Task: estimate the DFT-r2SCAN result for ZnTa<sub>4</sub>C<sub>2</sub>P [P-6m2] (remark: metallic, and in good metals electrons carry most of the heat).
Answer: electronic thermal conductivity κ<sub>e</sub> at 300 K estimated using the Wiedemann-Franz law 22 W m-1 K-1, K/μ 1.52, longitudinal sound velocity 5.54 km/s, transverse acoustic velocity 3.28 km/s, average sound velocity 3.63 km/s, Θ<sub>D</sub> 450 K and lower limit of lattice thermal conductivity 1.2 W m-1 K-1

Task: estimate the DFT-r2SCAN result for ordered Hf<sub>0.5</sub>Ti<sub>0.5</sub>N [P4/mmm] (at 300 K) (remark: metallic, and in good metals electrons carry most of the heat; the lattice part leaves out scattering by electrons, so may be too high).
Answer: electronic thermal conductivity κ<sub>e</sub> at 300 K estimated using the Wiedemann-Franz law 31 W m-1 K-1, a-axis lattice thermal conductivity 37 W m-1 K-1, lattice thermal conductivity along the b axis 37 W m-1 K-1 and κ<sub>lat</sub> (c axis) 22 W m-1 K-1

Task: estimate the DFT-r2SCAN result for Pd<sub>5</sub>B<sub>2</sub> [C2/c] (at 300 K) (remark: metallic, and in good metals electrons carry most of the heat; the lattice part leaves out scattering by electrons, so may be too high).
Answer: electronic thermal conductivity κ<sub>e</sub> at 300 K estimated using the Wiedemann-Franz law 38 W m-1 K-1, lattice thermal conductivity κ<sub>L</sub> of an individual 100 nm crystallite along the a axis 2.1 W m-1 K-1, b-axis lattice thermal conductivity of a single 100 nm grain 2.0 W m-1 K-1 and single-grain lattice thermal conductivity κ<sub>l</sub> (c axis, 100 nm grain) 2.9 W m-1 K-1

Task: estimate the DFT-r2SCAN result for Cu<sub>2</sub>LiGe [Fm-3m] (remark: metallic, and in good metals electrons carry most of the heat).
Answer: electronic thermal conductivity κ<sub>e</sub> at 300 K estimated using the Wiedemann-Franz law 100 W m-1 K-1, K/μ 2.29, longitudinal sound velocity 4.85 km/s, transverse acoustic velocity 2.55 km/s, average sound velocity 2.85 km/s, Θ<sub>D</sub> 367 K and lower limit of lattice thermal conductivity 1.0 W m-1 K-1